DFT results

- Ca₃Ge₄ [P6₃/m, #176], Vac_Ca, at (0, 0, 0.25), Wyckoff 2a: r²SCAN with HSE06 band edges (0/1−) charge transition level above the VBM 0.02 eV, (0/1−) charge transition level below the CBM 0.68 eV, (1−/2−) charge transition level above the VBM 0.06 eV, (1−/2−) charge transition level below the CBM 0.64 eV
- diamond (carbon), Al_C–Si_C: HSE06 (1+/0) charge transition level above the VBM 2.61 eV, (1+/0) charge transition level below the CBM 2.69 eV, (0/1−) charge transition level above the VBM 3.08 eV, (0/1−) charge transition level below the CBM 2.23 eV, (1−/3−) charge transition level above the VBM 5.25 eV, (1−/3−) charge transition level below the CBM 0.05 eV
- tin(II) telluride (SnTe) [Pnma, #62], Sb_Sn: r²SCAN+rVV10 with HSE06 band edges (1+/0) charge transition level above the VBM 0.46 eV, (1+/0) charge transition level below the CBM 0.00 eV
- cesium nitrite (CsNO₂) [P3₁21, #152], Hᵢ: HSE06 (1+/0) charge transition level above the VBM 2.24 eV, (1+/0) charge transition level below the CBM 2.05 eV, (0/1−) charge transition level above the VBM 3.73 eV, (0/1−) charge transition level below the CBM 0.57 eV
- sillenite-type bismuth silicon oxide, Sn_Bi: r²SCAN with HSE06 band edges (1+/1−) charge transition level above the VBM 1.97 eV, (1+/1−) charge transition level below the CBM 1.64 eV
- melt-quenched amorphous Hf₀.₃₃₃₃O₀.₆₆₆₇, Alᵢ, site-to-site average: HSE06 (remark: this method failed its lab check; a learned potential made the glass) (3+/2+) charge transition level above the VBM 4.49 eV, (3+/2+) charge transition level below the CBM 1.12 eV, (2+/1+) charge transition level above the VBM 4.08 eV, (2+/1+) charge transition level below the CBM 1.54 eV, (3+/1+) charge transition level above the VBM 4.29 eV, (3+/1+) charge transition level below the CBM 1.33 eV
- strontium zinc oxide (SrZnO₂) [Pnma, #62], Al_Zn: HSE06 (remark: further charges may be stable) (1+/0) charge transition level above the VBM 3.80 eV, (1+/0) charge transition level below the CBM 0.03 eV
- bixbyite scandia, Cᵢ: HSE06 (remark: further charges may be stable) (4+/2+) charge transition level above the VBM 2.66 eV, (4+/2+) charge transition level below the CBM 3.05 eV, (2+/1+) charge transition level above the VBM 3.29 eV, (2+/1+) charge transition level below the CBM 2.42 eV, (1+/0) charge transition level above the VBM 3.78 eV, (1+/0) charge transition level below the CBM 1.93 eV
- delafossite AgScO₂, Scᵢ: r²SCAN with HSE06 band edges (0/1−) charge transition level above the VBM 2.87 eV, (0/1−) charge transition level below the CBM 0.64 eV, (1−/2−) charge transition level above the VBM 3.26 eV, (1−/2−) charge transition level below the CBM 0.25 eV, (2−/3−) charge transition level above the VBM 3.26 eV, (2−/3−) charge transition level below the CBM 0.25 eV
- BABF (BaAl(BO₃)F₂) [P6̄2c, #190], aluminum-site vanadium: HSE06 (2+/1+) charge transition level above the VBM 1.29 eV, (2+/1+) charge transition level below the CBM 7.01 eV, (1+/0) charge transition level above the VBM 3.05 eV, (1+/0) charge transition level below the CBM 5.25 eV, (0/1−) charge transition level above the VBM 5.64 eV, (0/1−) charge transition level below the CBM 2.66 eV
- Tm3B5O12 [Pmna], N on O's site, site 4g at 0.25 0.34 0.25: r²SCAN with HSE06 band edges (remark: further charges may be stable; 4f levels left out) (0/1−) charge transition level above the VBM 2.04 eV, (0/1−) charge transition level below the CBM 5.13 eV
- anatase titanium dioxide [I4₁/amd, #141], Y_Ti–Y_Ti: HSE06 (remark: the host may rearrange around Y_Ti–Y_Ti(+1)) (1+/0) charge transition level above the VBM 0.89 eV, (1+/0) charge transition level below the CBM 2.75 eV